Calculations on the AgInSe2 (110)/InGaAs2 (100) [zincblende (110)] interface with r2SCAN+rVV10 (remark: not checked against measurements) yield a valence band offset (AgInSe2 relative to InGaAs2) of -0.43 eV and a conduction band offset (AgInSe2 relative to InGaAs2) of -0.32 eV.

Calculations on the CuInS2 (110)/CeO2 (110) interface with r2SCAN+rVV10 with HSE06 band edges yield a valence band offset (CuInS2 relative to CeO2) of 2.07 eV and a conduction band offset (CuInS2 relative to CeO2) of -0.22 eV.

With r2SCAN+rVV10 with HSE06 band edges, we obtain for the SrCl2 (110)/polar orthorhombic ZrO2 (110) interface a valence band offset (SrCl2 relative to ZrO2) of -0.566 eV and a conduction band offset (SrCl2 relative to ZrO2) of 0.580 eV.

With r2SCAN+rVV10 with HSE06 band edges, we obtain for the SrS (100)/MgF2 (100) interface a valence band offset (SrS relative to MgF2) of 5.73 eV and a conduction band offset (SrS relative to MgF2) of -0.485 eV.

Calculations on the cubic CuI (111)A/Zn2SiO4 (21-31) interface with r2SCAN+rVV10 with HSE06 band edges yield a valence band offset (CuI relative to Zn2SiO4) of 2.70 eV and a conduction band offset (CuI relative to Zn2SiO4) of 0.402 eV.

With r2SCAN+rVV10 with HSE06 band edges, we obtain for the cubic C (110)/SrMg2N2 (0001) interface, lattice match 2 a valence band offset (C relative to SrMg2N2) of -1.13 eV and a conduction band offset (C relative to SrMg2N2) of 1.23 eV.

Calculations on the La2Zr2O7 (110)/SrTiO3 (110) interface with r2SCAN+rVV10 with HSE06 band edges yield a valence band offset (La2Zr2O7 relative to SrTiO3) of -0.10 eV and a conduction band offset (La2Zr2O7 relative to SrTiO3) of 2.12 eV.

Calculations on the AlAs (110)/Li2S (110) interface with r2SCAN+rVV10 with HSE06 band edges yield a valence band offset (AlAs relative to Li2S) of 2.04 eV and a conduction band offset (AlAs relative to Li2S) of -0.303 eV.

With r2SCAN+rVV10 with HSE06 band edges, we obtain for the Ca3SiO (110)/TiO2 (110) (P42/mnm) interface a valence band offset (Ca3SiO relative to TiO2) of 3.33 eV and a conduction band offset (Ca3SiO relative to TiO2) of 0.51 eV.

Calculations on the PbSe (100)/SnO (001) interface with r2SCAN+rVV10 with HSE06 band edges yield a valence band offset (PbSe relative to SnO) of 0.146 eV.

Calculations on the SiO2 (100) (I-42d)/In2O3 (110) interface with r2SCAN+rVV10 with HSE06 band edges yield a valence band offset (SiO2 relative to In2O3) of -0.84 eV and a conduction band offset (SiO2 relative to In2O3) of 4.39 eV.

With r2SCAN+rVV10 with HSE06 band edges, we obtain for the CdTe (100)/MgO (100) interface a valence band offset (CdTe relative to MgO) of 2.44 eV and a conduction band offset (CdTe relative to MgO) of -2.96 eV.

Calculations on the Ba4As2O (101)/MgO (100) interface with r2SCAN+rVV10 with HSE06 band edges yield a valence band offset (Ba4As2O relative to MgO) of 3.11 eV and a conduction band offset (Ba4As2O relative to MgO) of -2.45 eV.

Calculations on I-42m Cu2CdSnTe4(101) on Fm-3m ZrO2(111) with r2SCAN+rVV10 with HSE06 band edges yield a valence band offset (Cu2CdSnTe4 relative to ZrO2) of 3.61 eV and a conduction band offset (Cu2CdSnTe4 relative to ZrO2) of -0.88 eV.

Calculations on the LiAlSi (110)/Ba2NF (10-14) interface with r2SCAN+rVV10 with HSE06 band edges yield a valence band offset (LiAlSi relative to Ba2NF) of 1.64 eV and a conduction band offset (LiAlSi relative to Ba2NF) of 0.266 eV.

With r2SCAN+rVV10 with HSE06 band edges, we obtain for the As2O5 (101)/SiO2 (101) (P41212) interface a valence band offset (As2O5 relative to SiO2) of 0.847 eV and a conduction band offset (As2O5 relative to SiO2) of -2.92 eV.

Calculations on the NaErS2 (0001)/SrTe (100) interface with r2SCAN+rVV10 with HSE06 band edges (remark: 4f levels left out) yield a valence band offset (NaErS2 relative to SrTe) of -0.41 eV and a conduction band offset (NaErS2 relative to SrTe) of 0.53 eV.

Calculations on I-42d AgAlSe2(110) on I-42d AgGaSe2(110), fit 2 with r2SCAN+rVV10 (remark: not checked against measurements) yield a valence band offset (AgAlSe2 relative to AgGaSe2) of -0.26 eV and a conduction band offset (AgAlSe2 relative to AgGaSe2) of 0.69 eV.

Calculations on the MgF2 (110)/InGaO3 (0001) interface with r2SCAN+rVV10 with HSE06 band edges yield a valence band offset (MgF2 relative to InGaO3) of -2.16 eV and a conduction band offset (MgF2 relative to InGaO3) of 4.18 eV.

With r2SCAN+rVV10 with HSE06 band edges, we obtain for R-3m KYS2(10-14) on R-3m RbLuS2(10-14) a valence band offset (KYS2 relative to RbLuS2) of -0.255 eV and a conduction band offset (KYS2 relative to RbLuS2) of -0.236 eV.

With r2SCAN+rVV10 with HSE06 band edges, we obtain for the CdZnTe2 (100) [zincblende (110)]/Bi2S3 (100) interface a valence band offset (CdZnTe2 relative to Bi2S3) of 0.912 eV.

With r2SCAN+rVV10 with HSE06 band edges, we obtain for the GaSb (110)/RbTmO2 (10-14) interface (remark: 4f levels left out) a valence band offset (GaSb relative to RbTmO2) of 2.50 eV and a conduction band offset (GaSb relative to RbTmO2) of -2.00 eV.

With r2SCAN+rVV10 with HSE06 band edges, we obtain for the Mg3Sb2 (10-11)/hexagonal BN (0001) interface a valence band offset (Mg3Sb2 relative to BN) of 3.59 eV and a conduction band offset (Mg3Sb2 relative to BN) of -1.41 eV.

With r2SCAN+rVV10 with HSE06 band edges, we obtain for P-3m1 MgI2(0001) on Pmn21 Cu3AsS4(010) a valence band offset (MgI2 relative to Cu3AsS4) of -1.21 eV and a conduction band offset (MgI2 relative to Cu3AsS4) of 1.96 eV.